Calculated properties

When WS3 in P4/nmm is calculated with DFT-PBEsol, the cell volume V is 233.6 Å³, the number of atoms in the cell is 8 and the volume per atom is 29.20 Å³. We ran r2SCAN+rVV10 on MgAl2P2 in P63/mmc and found that its cell volume V (10 atoms) is 193.0 Å³. When IrGa in Pnma is calculated with r2SCAN+SOC, the cell volume V is 121.3 Å³ and the number of atoms in the cell is 8. When ZnSeO3 in Pbca is calculated with DFT-r2SCAN, the cell volume V is 540.4 Å³ and the number of formula units Z is 8. We ran r2SCAN+D3(BJ) on Sc4Zn3CdSn4 in Imm2 and found that its cell volume V (24 atoms) is 481.1 Å³ and its volume per atom is 20.04 Å³. When Cr3Si in Fm-3m is calculated with DFT-PBE (remark: doubtful), the cell volume V is 188.5 Å³ and the number of formula units Z is 4. We ran r2SCAN+rVV10 on Al2Se3 in R-3m and found that its cell volume V (hexagonal axes) is 323.4 Å³ and its number of formula units Z is 3. When Sc7AlN8 in Fmm2 is calculated with MACE-MPA-0+D3(BJ) (machine-learned potential), the cell volume V is 812.3 Å³ and the number of formula units Z is 4. When Zn2TeSe in P-4m2 is calculated with r2SCAN+rVV10, the cell volume V is 101.1 Å³ and the number of atoms in the cell is 4. We ran DFT-PBEsol on Ca2La2Ir in P4/mmm and found that its cell volume V is 177.7 Å³, its number of atoms in the cell is 5 and its volume per atom is 35.54 Å³. When BaSrHfSnO6 in F-43m is calculated with DFT-PBE, the cell volume V (Z = 4) is 575.1 Å³. When BaSrAu3Pb4As in Pmm2 is calculated with SevenNet-0 (machine-learned potential), the cell volume V is 301.9 Å³ and the number of formula units Z is 1. When eta-TiNi3 in P63/mmc is calculated with OFR2, the cell volume V (Z = 4) is 180.6 Å³. When FrGaTe2 in P63/mmc is calculated with DFT (LDA), the cell volume V (8 atoms) is 261.2 Å³ and the volume per atom is 32.65 Å³. We ran DFT-PBEsol on Nb2Co in I4/mcm and found that its cell volume V is 180.8 Å³, its number of atoms in the cell is 12 and its volume per atom is 15.07 Å³. When Sr3Ca3As4Sb2 in P-62m is calculated with DFT-PBEsol, the cell volume V (12 atoms) is 358.8 Å³.